Calculated properties

Compound	Space group	Method	Mean Bader basin volume (Rb) [Å³]	Mean Bader basin volume (Na) [Å³]	Mean Bader basin volume (Si) [Å³]
RbNa2Si17	Fd-3m	r2SCAN	28.4	9.3	20.8